With DD-r2SCANH with spin-orbit coupling, we obtain for AlCdF6Na (Pnma) a DD-r²SCANH Eg(min. direct) − Eg(fundamental) of 0.04 eV.
With r2SCAN, we obtain for ordered Pb2PI0.5Br0.5 (P2/m) an E_form of -0.45 eV atom⁻¹.
With r2SCAN+rVV10 with HSE06 band edges, we obtain for a TaSi2(0001)/In4Sn3O12(001) stack (remark: this method failed a lab check: a barrier's change between two metals on one substrate) a Schottky barrier to the conduction band of -0.449 eV and a Schottky barrier to the valence band of 3.23 eV.
With r2SCAN, we obtain for BaNdO6V2 (P4/mmm) (remark: 4f levels left out) a computed band gap of 0.00 eV.
Calculations on O6Sr2TaZn (C2/m) with r2SCAN yield a crystal density of 6.82 g/cm3.
With r2SCAN+rVV10, we obtain for Co2FeAl(111) deposited on BaSe(100) a shortest film–substrate distance of 2.51 Å and an interface dipole of 1.64 eV.
With r2SCAN, we obtain for alpha′-CoFe (remark: without LO-TO splitting) a highest optical phonon frequency at Γ of 279 cm⁻¹.
Calculations on KNa3In9 (Cmce) with r2SCAN yield an energy above the ground-state hull of 0.0 meV per atom, a cohesive energy per atom of 2.25 eV atom⁻¹ and a crystal density of 5.21 g/cm3.